Simulation summary

monoclinic Ca<sub>2</sub>CuRuO<sub>6</sub> (P2<sub>1</sub>/c) | r2SCAN meta-GGA | mean Cu spin moment together with the spin it induces in its surroundings 1.47 μ_B | mean Ru spin moment together with the spin it induces in its surroundings 2.45 μ_B
monoclinic Bi<sub>2</sub>NiSnO<sub>6</sub> (P2<sub>1</sub>/c) | r2SCAN+U | mean Ni spin moment together with the spin it induces in its surroundings 2 μ_B